DFT results

formula; symmetry; case; functional; remark; result
Pm-3m CsBr(110) covered by Pnma CaH2(001); -; -; r2SCAN+rVV10; -; "work of interfacial separation 0.698 J/m²; shortest interatomic distance across the interface 2.89 Å; interface dipole barrier 0.843 eV"
plutonium; Fddd; (110) slab, 10.3-Å-thick slab; HSE06; doubtful: it includes the strain energy of another functional's geometry; specific surface energy 1.53 J/m²